Computed values

Cs2Rh2NiS4 (Cmme) was studied in r²SCAN, where its hole mass (harmonic mean over directions) equals 1.241 m_e and its energy relative to the Fmmm order equals -2.092 meV/atom. Ba2HfZrO6 (Fm-3m) was studied in r²SCAN, where its rms displacement along one axis at 0 K (Ba) equals 0.037 Å, its rms displacement along one axis at 0 K (Hf) equals 0.026 Å, its rms displacement along one axis at 0 K (Zr) equals 0.031 Å and its rms displacement along one axis at 0 K (O) equals 0.063 Å. Within r2SCAN+D3(BJ), Zr2S3Se (#6) is found to have a mean distance from the Zr site to its 6 nearest neighbours of 2.594 Å. Within r2SCAN+rVV10 with HSE06 band edges, an As vacancy (V_As) in K3Ag3As2 (#166) (under the most favorable growth conditions for the defect) is found to have a formation energy with Fermi level in mid gap of 1.32 eV.